Computed values

Within PBEsol, AlInN2 (R3m) is found to have a cell volume (hexagonal axes) of 154.6 Å³ and a number of formula units Z of 3.
InB3Sb4 (Cm) was studied in MACE-MPA-0 (machine-learned potential), where its cell volume (16 atoms) equals 350.5 Å³ and its volume per atom equals 21.91 Å³.
Within PBEsol, Ga2SSe2 (I41md) is found to have a cell volume of 543.1 Å³ and a number of formula units Z of 4.
Within PBEsol, Ta2Ag2C (R-3m) is found to have a cell volume (hexagonal axes, 15 atoms) of 226.4 Å³ and a volume per atom of 15.09 Å³.
CoLi5O4 (Pmmn) was studied in r2SCAN, where its cell volume equals 189.8 Å³ and its number of atoms in the cell equals 20.
Within LDA, Al2W3Ti3C4 (P3m1) is found to have a cell volume of 141.8 Å³, a number of atoms in the cell of 12 and a volume per atom of 11.82 Å³.
Li2F (P-3m1) was studied in PBEsol, where its cell volume (3 atoms) equals 35.61 Å³ and its volume per atom equals 11.87 Å³.
Within r2SCAN+rVV10, TiSeF8 (Immm) is found to have a cell volume (20 atoms) of 254.6 Å³.
Within r2SCAN, GdRb5O4 (Pmmn) is found to have a cell volume (20 atoms) of 507.4 Å³.
Sn2Ag9Sr (R-3m) was studied in r2SCAN, where its cell volume (hexagonal axes, Z = 3) equals 748.4 Å³.
Al8NiCuMo2 (P4/mmm) was studied in SevenNet-l3i5 (machine-learned potential), where its cell volume (Z = 1) equals 210.1 Å³ and its volume per atom equals 17.51 Å³.
Within PET-OMat-S (machine-learned potential), V2BiTaO10 (Pm) is found to have a cell volume of 199.2 Å³ and a number of formula units Z of 1.
Within MS2, A15 V3Ge (Pm-3n) is found to have a cell volume (Z = 2) of 105.5 Å³.
Within r2SCAN+rVV10, Bi3CuBa (Pmn21) is found to have a cell volume (Z = 2) of 302.6 Å³.
Within PBEsol, Pt3YP (P4mm) is found to have a cell volume (5 atoms) of 85.13 Å³.
C7H3NO6U (P212121) was studied in r2SCAN+rVV10, where its cell volume (Z = 4) equals 900.0 Å³ and its volume per atom equals 12.50 Å³.
Within SevenNet-l3i5 (machine-learned potential), La2MgGeO6 (R-3) is found to have a cell volume (hexagonal axes, Z = 3) of 362.5 Å³ and a volume per atom of 12.08 Å³.
AgLaMgSi2 (I-4m2) was studied in r2SCAN-L, where its cell volume equals 203.7 Å³ and its number of atoms in the cell equals 10.
Within r2SCANh, Al2GaN3 (Cm) is found to have a cell volume (24 atoms) of 255.8 Å³ and a volume per atom of 10.66 Å³.
SnCu5 (C2/m) was studied in PBEsol, where its cell volume equals 155.6 Å³ and its number of atoms in the cell equals 12.
Within PBEsol, CsAg2TlCl4 (P2/m) is found to have a cell volume of 211.5 Å³ and a number of formula units Z of 1.
ReTe2 (P-6m2) was studied in rev-vdW-DF2, where its cell volume equals 244.3 Å³ and its number of formula units Z equals 3.
VInMg2O6 (R3) was studied in r2SCAN, where its cell volume (hexagonal axes, 30 atoms) equals 319.4 Å³.
Fe8Mn3Si5 (Pm-3m) was studied in r2SCAN, where its cell volume equals 168.9 Å³ and its number of formula units Z equals 1.
Within PET-MAD-S 1.6 (machine-learned potential), ordered Ga0.5In1.5O3 (R3) is found to have a cell volume (hexagonal axes, 30 atoms) of 356.4 Å³ and a volume per atom of 11.88 Å³.
IrZrScMg (F-43m) was studied in r2SCAN, where its cell volume (16 atoms) equals 300.7 Å³.
Within LDA, fcc Co is found to have a cell volume (4 atoms) of 40.03 Å³ and a volume per atom of 10.01 Å³.
Within r2SCAN, tetragonal zircon VBiO4 (I41/amd) is found to have a cell volume (24 atoms) of 343.7 Å³.
Within r2SCAN+rVV10, AlPdKCl6 (P-1) is found to have a cell volume (18 atoms) of 505.3 Å³ and a volume per atom of 28.07 Å³.
CdAu (P63/mmc) was studied in r2SCAN, where its cell volume (4 atoms) equals 89.15 Å³.
BeCs2O2 (C2/m) was studied in r2SCAN, where its cell volume (Z = 4) equals 460.6 Å³.
Mo2P4O15 (P21/c) was studied in r2SCAN+U, where its cell volume equals 589.3 Å³ and its number of formula units Z equals 2.